Formula, Space group, Functional, Remark, Result, observed
CaSc2O4, Fd-3m, r²SCAN, -, ΔE_hull 25 meV/atom; E_coh 6.74 eV atom⁻¹; crystallographic density Dx 3.46 g cm⁻³, CaSc2O4 (Pnma): density = 3.89 g/cm³
BaGeN2, Cmce, r²SCAN, -, ΔE_hull 0.0 meV/atom; E_coh 4.56 eV atom⁻¹; crystallographic density Dx 5.96 g cm⁻³, -
Ba3Fe2PtO9, P63mc, r2SCAN+U, -, ΔE_hull 0.0 meV/atom; crystallographic density Dx 7.23 g cm⁻³; ΔHf (incl. SOC) -2.087 eV atom⁻¹, -
Rb2CaCdBr6, P21/c, r2SCAN+rVV10, -, ΔE_hull 20 meV/atom; E_coh 3.23 eV atom⁻¹; crystallographic density Dx 4.06 g cm⁻³, -
C15H12N4S, P-1, r2SCAN+rVV10, -, ΔE_hull 272 meV/atom; E_coh 5.11 eV atom⁻¹; crystallographic density Dx 1.39 g cm⁻³, -
Tl3CeBr2Cl6, P2/m, r2SCAN+rVV10, -, ΔE_hull 81 meV/atom; E_coh 3.35 eV atom⁻¹; crystallographic density Dx 4.67 g cm⁻³; ΔHf (incl. SOC) -1.460 eV atom⁻¹, -
Rb2TlMn2F7, I4/mmm, r2SCAN+U, -, ΔE_hull 22 meV/atom; crystallographic density Dx 5.12 g cm⁻³; ΔHf (incl. SOC) -2.812 eV atom⁻¹, -
Na3Al2(PO4)2F3, Cmc21, r²SCAN, -, ΔE_hull 6 meV/atom; E_coh 5.31 eV atom⁻¹; crystallographic density Dx 3.07 g cm⁻³, -
Cs2MgH4, Pnma, r²SCAN, -, ΔE_hull 6 meV/atom; E_coh 2.10 eV atom⁻¹; crystallographic density Dx 2.99 g cm⁻³, -
Na6PbBr8, Fm-3m, r2SCAN+rVV10, -, ΔE_hull 13 meV/atom; E_coh 3.09 eV atom⁻¹; crystallographic density Dx 3.92 g cm⁻³; ΔHf (incl. SOC) -1.617 eV atom⁻¹, -
KMnP4O12, C2/m, r2SCAN+U, -, ΔE_hull 0.0 meV/atom; crystallographic density Dx 2.59 g cm⁻³, -
CsNaPbF6, P312, r²SCAN, -, ΔE_hull 23 meV/atom; E_coh 3.69 eV atom⁻¹; crystallographic density Dx 4.12 g cm⁻³; ΔHf (incl. SOC) -2.562 eV atom⁻¹, -
VHO, F-43m, r²SCAN, -, ΔE_hull 57 meV/atom; E_coh 4.79 eV atom⁻¹; crystallographic density Dx 4.57 g cm⁻³, -
RbKHgO2, I4mm, r²SCAN, -, ΔE_hull 10 meV/atom; E_coh 2.71 eV atom⁻¹; crystallographic density Dx 5.18 g cm⁻³; ΔHf (incl. SOC) -1.181 eV atom⁻¹, -
C16H10Fe2N2O5S, P-1, r2SCAN+rVV10, -, ΔE_hull 289 meV/atom; E_coh 5.33 eV atom⁻¹; crystallographic density Dx 1.84 g cm⁻³, -
K2(PF6)F2, C2/m, r²SCAN, -, ΔE_hull 38 meV/atom; E_coh 3.82 eV atom⁻¹; crystallographic density Dx 2.44 g cm⁻³, -
C12H19N3O5, C2, r2SCAN+rVV10, -, ΔE_hull 173 meV/atom; E_coh 4.60 eV atom⁻¹; crystallographic density Dx 1.45 g cm⁻³, -
CeNiBeP2, I-4m2, r²SCAN, -, ΔE_hull 40 meV/atom; E_coh 4.80 eV atom⁻¹; crystallographic density Dx 5.85 g cm⁻³, -
La3AsO3, R-3, r²SCAN, -, ΔE_hull 83 meV/atom; E_coh 6.38 eV atom⁻¹; crystallographic density Dx 5.71 g cm⁻³, -
NdBiI6, C2, r2SCAN+rVV10, 4f levels left out, ΔE_hull 26 meV/atom; crystallographic density Dx 5.23 g cm⁻³; ΔHf (incl. SOC) -1.015 eV atom⁻¹, -
HgGeTeO6, P312, r²SCAN, -, ΔE_hull 0.0 meV/atom; E_coh 3.80 eV atom⁻¹; crystallographic density Dx 7.40 g cm⁻³; ΔHf (incl. SOC) -1.160 eV atom⁻¹, -
Y2UPuO8, Pmmm, r2SCAN+U, -, ΔE_hull 8 meV/atom; crystallographic density Dx 8.61 g cm⁻³, -
AlCrNbO6, P42nm, r2SCAN+U, -, ΔE_hull 71 meV/atom; crystallographic density Dx 4.94 g cm⁻³, -
MnThTe3, Cmcm, r2SCAN+rVV10, -, ΔE_hull 0.0 meV/atom; E_coh 4.57 eV atom⁻¹; crystallographic density Dx 7.57 g cm⁻³; ΔHf (incl. SOC) -1.093 eV atom⁻¹, -